DFT results

r²SCAN run on europium oxyhydroxide (Pmn2₁, #31) finished: volume of the unit cell (8 atoms) = 93.12 Å³